First-principles data

1. Cl2 F1 Y1 (P6₃/mmc, hexagonal): r²SCAN+D3(BJ) lowest optical phonon at the zone centre (negative if imaginary) 23.00 cm⁻¹
2. Ta1 W3 (Fm-3m, cubic), (100) facet, outermost layer a half layer of W, subsurface TaW: r2SCAN meta-GGA outer atoms move out from slab middle (W) -0.26 Å
3. Al2 Au1 Ba2 (C2/c, monoclinic): r2SCAN meta-GGA bulk modulus 32 GPa
4. K3Eu(PO4)2 (P21/m), 151Eu Mössbauer spectrum: r2SCAN meta-GGA isomer shift against EuF3 (Eu) 0.6 mm/s